Computed values

GePb5C2 (P3m1) by r²SCAN => unit cell volume 208.8 Å³, number of formula units Z 1
anatase TiO2 (I41/amd) by HSE => unit cell volume 135.9 Å³, number of formula units Z 4, volume per atom 11.33 Å³